Computed values

Formula, Symmetry, Functional, Permittivity at 633 nm (ε1), Permittivity at 633 nm (ε2)
RhIrZn2, Fm-3m, r²SCAN, -1.7, 9.1
La3Bi2Se, "Immm, #71", r²SCAN+rVV10, 9.5, 8.3
Pd12Cu3Ag, P4/mmm, r²SCAN, -13, 18
WRu3, "P6_3/mmc, #194", r²SCAN, 10, 37
La3BiPN, P21/m, r²SCAN+rVV10, 9.9, 8.1
Pd2Pt3Ag, "P4/mmm, #123", r²SCAN, -19, 22
ZnGa5O8, "F-43m, #216", r²SCAN, 0.24, 0.86
La2TcPt3Si4, "P-4m2, #115", r²SCAN, 2.7, 23
La2Pt3GaAl4, P-4m2, r²SCAN, -8.5, 15
FrZn2F6, P-31m, r²SCAN, 1.9, 1.4
LaCuAuSi2, "I-4m2, #119", r²SCAN, 4.4, 16
Sc2Ir4AlSi3, "P-4m2, #115", r²SCAN, 2.5, 16
Sc3SeS3, "I4_132, #214", r²SCAN, 6.0, 1.5
Pd8Si, "I4/mmm, #139", r²SCAN, -13, 19
Ba2Rh5B4, "Fmmm, #69", r²SCAN, 3.7, 16
V2Fe3, I4/mmm, r²SCAN, 5.0, 20